Simulation summary

Sr9LaNi5O20 (I4); DFT-r2SCAN; centroid of the occupied O p-projected density of states -1.85 eV